First-principles data

We ran r2SCAN with HSE06 band edges on LiNb3O8 in Cmcm and found that its p-type doping limit above the VBM is 2.25 eV. When schafarzikite-type zinc antimonite is calculated with r2SCAN with HSE06 band edges, the p-type doping limit above the VBM is 1.42 eV and the n-type doping limit (E_CBM − EF) is 0.37 eV. When zinc-blende boron phosphide is calculated with r2SCAN with HSE06 band edges, the p-type doping limit above the VBM is -0.94 eV and the n-type doping limit (E_CBM − EF) is -1.01 eV. We ran r2SCAN with HSE06 band edges on the calcium indium fluoride CaIn2F8 in C2/m, #12 (remark: only lower bounds) and found that its p-type doping limit above the VBM is 1.47 eV. We ran r2SCAN with HSE06 band edges on the scandium tungsten oxide Sc6WO12 in R-3, #148 (remark: only lower bounds) and found that its p-type doping limit above the VBM is 1.87 eV and its n-type doping limit (E_CBM − EF) is 0.69 eV. When Ge2 N6 Sr5 in C2/c, #15 is calculated with r2SCAN with HSE06 band edges, the p-type doping limit above the VBM is 0.93 eV and the n-type doping limit (E_CBM − EF) is -0.41 eV. We ran r2SCAN with HSE06 band edges on Ca1 O6 Te1 Ti1 in P312, #149 and found that its p-type doping limit above the VBM is 2.06 eV. We ran r2SCAN+rVV10 with HSE06 band edges on the silver zinc gallium telluride AgZnGaTe3 in Cm, #8 and found that its p-type doping limit above the VBM is -0.18 eV and its n-type doping limit (E_CBM − EF) is 0.40 eV. We ran r2SCAN with HSE06 band edges on Al2 B2 F2 O6 Sn1 in I41/amd, #141 and found that its p-type doping limit above the VBM is 0.98 eV and its n-type doping limit (E_CBM − EF) is 1.36 eV. When Hf1 O9 Si3 Sr1 in P-6c2, #188 is calculated with r2SCAN with HSE06 band edges, the p-type doping limit above the VBM is 1.60 eV and the n-type doping limit (E_CBM − EF) is 0.96 eV. When the silver cadmium aluminum sulfide AgCd2AlS4 in I-42m, #121 is calculated with r2SCAN with HSE06 band edges, the p-type doping limit above the VBM is 0.72 eV and the n-type doping limit (E_CBM − EF) is 0.43 eV. We ran r2SCAN+rVV10 with HSE06 band edges on alpha-tin selenide in Pnma, #62 and found that its p-type doping limit above the VBM is -0.40 eV and its n-type doping limit (E_CBM − EF) is -0.04 eV. We ran r2SCAN with HSE06 band edges on the barium calcium uranium oxide Ba2CaUO6 in C2/m, #12 (remark: only lower bounds) and found that its p-type doping limit above the VBM is 1.04 eV and its n-type doping limit (E_CBM − EF) is -0.49 eV. We ran r2SCAN with HSE06 band edges on Y4Al2O9 in P21/c and found that its p-type doping limit above the VBM is 1.38 eV and its n-type doping limit (E_CBM − EF) is 0.61 eV. We ran r2SCAN+rVV10 with HSE06 band edges on Ge1 Hg2 O4 in Fddd, #70 and found that its p-type doping limit above the VBM is 0.77 eV and its n-type doping limit (E_CBM − EF) is -0.87 eV. When the copper indium aluminum sulfide Cu2InAlS4 in I-4, #82 is calculated with r2SCAN with HSE06 band edges, the p-type doping limit above the VBM is -0.10 eV and the n-type doping limit (E_CBM − EF) is 0.49 eV. When cubic zirconium oxysulfide is calculated with r2SCAN with HSE06 band edges, the p-type doping limit above the VBM is 0.48 eV and the n-type doping limit (E_CBM − EF) is -0.20 eV.